[first-order quasi-harmonic phonons in HSE06 (with r2SCAN's k-mesh correction)] B4 La2 Rh4 Ru1 [Fmmm]: HSE06 equilibrium volume at 300 K with phonon contributions = 14.15 A^3/atom, fraction of the positive contribution to thermal expansion canceled by modes with negative Grüneisen parameters at 300 K (HSE06) = 0.00 %